First-principles data

When SnCuYS₃ [No. 40] is calculated with r2SCAN (remark: without LO-TO splitting), the highest optical phonon frequency at Γ is 300 1/cm.
We ran r2SCAN on SnPt₆Y₂ [No. 12] and found that its ωp is 3.45 eV, its rms band velocity at the Fermi level is 4.74 ×10⁵ m/s, its ρλ is 20.6 ×10⁻¹⁶ Ω m², its minimum plasma frequency is 3.12 eV, its maximum plasma frequency is 3.79 eV and its resistivity–mean free path product along the best axis is 17.0 ×10⁻¹⁶ Ω m².
We ran r2SCAN on TiFe2Pd8 [C2/m] and found that its per-atom electron population of the occupied Ti(3d) states is 2.6, its EF-referenced center of mass of the occupied Ti 3d partial DOS is -2.55 eV, its per-atom electron population of the occupied Fe(3d) states is 6.4, its EF-referenced center of mass of the occupied Fe 3d partial DOS is -3.87 eV, its per-atom electron population of the occupied Pd(4d) states is 9.3 and its EF-referenced center of mass of the occupied Pd 4d partial DOS is -3.14 eV.
When TaBi₃O₇ [No. 2] is calculated with r2SCAN, the mean Bi Bader volume is 19.0 Å3, the mean Ta Bader volume is 9.1 Å3 and the mean O Bader volume is 14.0 Å3.
When NiSc₂ [No. 189] is calculated with r2SCAN, the N(EF) is 1.13 per eV per atom.
We ran r2SCAN shifted to the HSE06 gap on BiLaO₄ [No. 15] and found that its calculated absorption onset relative to the band gap is 0.16 eV, its absorption threshold for vertical transitions at α = 10 μm⁻¹ is 3.22 eV, its direct optical absorption coefficient α at λ = 589 nm is 0.00 per μm and its photovoltaic efficiency limit of a 0.5 μm film from direct optical transitions is 10.1 %.
We ran r2SCAN+U on Cu2AlCrO4 [P-3m1] (at 600 K) and found that its wavenumber below which vibrational modes carry 50% of the heat current is 127 1/cm and its wavenumber below which vibrational modes carry 90% of the heat current is 325 1/cm.
When In₄Ni₁₅Zr [No. 123] is calculated with r2SCAN, the Zr magnetic moment is -0.04 μ_B.